First-principles data

## CaCo2B2 (space group P6_222, hexagonal)
r2SCAN meta-GGA results
volume per atom: 12 Å³ per atom